Simulation summary

At the r2SCAN+rVV10 level, ordered PbBr0.5Cl1.5 (P2_1/m) shows a static dielectric constant of 37.4.
At the PBE+D3(BJ) level, a sheet of Janus PtSSe (P3m1) (5 layers) shows a cleavage energy of 0.76 J/m2.
At the r²SCAN level, Li2CoRhS4 (P2/m) shows a density of 4.21 g/cm³, an energy above competing phases of 5 meV/atom and a cohesive energy of 4.07 eV/atom.
According to r2SCAN's bands with HSE06's correction to the gap (with spin-orbit coupling), CsScPb (P4/nmm) (temperature: 300, carriers: electrons, doping: 19) has a calculated band gap with spin-orbit coupling of 1.01 eV.
According to r²SCAN, NaBeF3 (Pm-3m) has a calculated band gap of 8.85 eV.
According to HSE, BiBr2Cl (C2/m) has a calculated band gap of 3.60 eV.
According to GGA-PBE, CsTlI2 (P4/mmm) has a calculated band gap of 2.75 eV.
At the PET-OMat-S (machine-learned potential) level, Ta3HfC4 (P4/mmm) shows an elastic constant C44 of 153.9 GPa, a Poisson's ratio (Hill average) of 0.235, a longitudinal speed of sound in a polycrystal of 6.235 km/s, a transverse speed of sound in a polycrystal of 3.671 km/s and an elastic Debye temperature of 536.5 K.
According to r2SCAN+U+rVV10, Ca2FeSeCl4 (P-1) has a density of 2.78 g/cm³ and an energy above competing phases of 18 meV/atom.
According to HSE, CsAgTe (P6_3/mmc) has a calculated least direct gap of 1.47 eV.
At the r²SCAN level, PrMgPb6 (Fm-3m) shows a density of 9.94 g/cm³ and a states at Fermi level of 0.75 per eV per atom.
At the PBE+D3(BJ) level, a 2D sheet of CdTeMoO6 (P-42_1m) (2 layers) shows a cleavage energy of 0.53 J/m2.